First-principles data

At the r2SCAN level, GaNiSm3S7 in P6_3 shows a hole effective mass in the ab plane of 2.0 m_0 and a hole eff. mass (c direction) of 4.2 m_0.